Calculated properties

At the r2SCAN meta-GGA level, SrZr₄(AsO₄)₆ (space group R3̄) (remark: without LO-TO splitting) shows a top zone-centre optical mode of 1000 1/cm.
According to r2SCAN+U, Fe₃TeO₈ (space group P2) has a shear modulus of 78.2 GPa, an E of 206 GPa, a Poisson's coefficient ν of 0.32, a theoretical density of 5.62 g/cc, a bulk modulus −V(∂P/∂V) of 191 GPa and a universal anisotropic index of 0.82.